At the r²SCAN+D4 level, cinnabar-type mercury(II) telluride shows a conventional cell volume of 188.9 Å³, a number of formula units Z of 3 and a volume per atom of 31.48 Å³.

According to r2SCAN, Ba2BiSbO6 [R-3, #148] has a volume of the unit cell (hexagonal axes, 30 atoms) of 471.6 Å³ and a volume per atom of 15.72 Å³.